Computed values

Within r²SCAN, Sb₂Te₂Se in P2₁/m is found to have a cell volume of 323.6 Å³ and a number of atoms in the cell of 10.
Hg₄S₂SeTe in R3m was studied in PET-OMAD-S (machine-learned potential), where its unit cell volume (hexagonal axes) equals 680.2 Å³, its number of formula units Z equals 3 and its volume per atom equals 28.34 Å³.
Within r²SCAN, lautite (CuAsS) in Pnma is found to have a unit cell volume of 231.2 Å³ and a number of formula units Z of 4.
Within PBEsol, VFePd₃Ni₃ in P4̄m2 is found to have a cell volume of 99.88 Å³, a number of formula units Z of 1 and a volume per atom of 12.48 Å³.
CsAg₃Cd₄F₁₂ in Im3̄ was studied in r²SCAN, where its unit cell volume (40 atoms) equals 626.0 Å³.
GeSnO₄ in P6̄m2 was studied in SevenNet-0 (machine-learned potential), where its unit cell volume equals 302.3 Å³, its number of formula units Z equals 2 and its volume per atom equals 25.19 Å³.
half-Heusler LiBeAs was studied in r2SCAN+rVV10, where its unit-cell volume equals 170.6 Å³ and its number of formula units Z equals 4.
TlAlPAs in P3m1 was studied in MACE-MPA-0 (machine-learned potential), where its volume of the unit cell (4 atoms) equals 102.2 Å³.